rhombohedral RuIr3O8 in R-3 by r2SCAN meta-GGA -> resistivity from phonons at 300 K (in the basal plane) 20.54 μΩ cm, resistivity from phonons at 300 K (along c) 27.41 μΩ cm, electron-phonon coupling constant λ 0.331, electrons' mean free path at 300 K 5.181 nm
NpV2PoO8 in Cm by r²SCAN+U -> mean Bader charge (Np) 2.36 e, mean Bader charge (V) 2.16 e, mean Bader charge (Po) 2.52 e, mean Bader charge (O) -1.15 e